FeB-type YPt (Pnma) by r²SCAN => percent expansion of the a axis for 1% volume expansion 0.55, Δb/b (%) per 1% ΔV/V 0.13, percent change in lattice parameter c per 1% change in volume 0.32
cubic InP(110)/tetragonal ZnSnP2(110) by r2SCAN+rVV10 => work of separation 1.80 J/m^2, minimum film–substrate interatomic distance 2.34 Å, interface dipole Δ -0.14 eV
Ag3SeF (No. 146) by r²SCAN => modulus of elasticity in shear 11.2 GPa, Young's modulus E 31.0 GPa, lateral contraction ratio ν 0.38, density 6.93 g/cm^3, bulk modulus −V(∂P/∂V) 41.0 GPa, universal anisotropy factor AU 1.1
Sn4PtPdLa2 (No. 38) by r²SCAN => electric field gradient (EFG) Vzz at palladium nuclei 0.97 ×10²¹ V/m², palladium electric field gradient (EFG) asymmetry parameter 0.40, absolute value of the nuclear quadrupole coupling constant of palladium 15.5 MHz, highest-frequency Pd NQR line 4.50 MHz
Ba2RbP5O15 (No. 7) by vdW-DF3-opt2 => enthalpy of formation -2.6 eV atom⁻¹
Hf3NbIn2 (Cmmm) by r²SCAN => density of states at the Fermi level with spin-orbit coupling 0.69 per eV per atom
ordered Mg0.5Cd0.5HOF (No. 6) by r²SCAN => average volume per atom 10 Å³/atom
tetragonal MgF2(110)/hexagonal Al5C3N(0001) by r2SCAN+rVV10 => work of separation 0.562 J/m^2, shortest distance across the interface 2.01 Å, interface dipole Δ -0.295 eV
NbV/a-ZrO2 by r2SCAN with HSE06 band edges (remark: a learned potential made the glass; doubtful) => hole Schottky barrier 4.04 eV
MgO2 (No. 71) by GGA-PBEsol => softest optical mode frequency at q = 0 (negative if unstable) 214.1 cm⁻¹, mean electronic dielectric constant ε∞ 3.056, polarization-averaged long-wavelength refractive index 1.748
ordered CaHf0.5Zr0.5N2 (No. 10), free holes by r2SCAN+SOC (remark: The undoped crystal's own electrons and holes change the coefficient by 10 μV/K or more up to 10¹⁸ per cm³ at 900 K, and the second set's often at heavier doping and lower temperature too. Those values hang on the gap, and on giving electrons and holes the same relaxation time. r2SCAN usually makes a gap too narrow. HSE06 gives these bands a gap of 1.37 eV) => highest power factor normalised by the relaxation time at 600 K with a Seebeck coefficient of magnitude no less than 100 microvolts per K 18 ×10¹⁰ W/(m K² s)
orthorhombic PtSi(011)/orthorhombic BaMgF4(010) Schottky contact by r2SCAN+rVV10 with HSE06 band edges (remark: this method failed a lab check: a barrier's change between two metals on one substrate) => electron Schottky barrier 2.54 eV, hole Schottky barrier 6.93 eV